Calculated properties

* ZnCaOS [P6_3mc], vacant O site: DFT-HSE06 (remark: further charges may be stable) (+/2+) defect level above the top of the valence band 1.49 eV, (+/2+) defect level below the bottom of the conduction band 2.55 eV, (0/+) defect level above the top of the valence band 1.84 eV, (0/+) defect level below the bottom of the conduction band 2.20 eV
* Sr4Fe3O10 [P-1]: DFT-HSE06 magnitude of the largest Fe magnetic moment within atomic spheres 3.37 μB, magnitude of the largest O magnetic moment within atomic spheres 0.13 μB